Calculated properties

r2SCAN+U gives AgNi2RuO6 (R3, No. 146) a single-crystal elastic constant C11 of 269 GPa, a single-crystal elastic constant C12 of 139 GPa, a single-crystal elastic constant C13 of 124 GPa, a single-crystal elastic constant C33 of 233 GPa, a single-crystal elastic constant C44 of 74.8 GPa and a single-crystal elastic constant C14 of 0.2 GPa.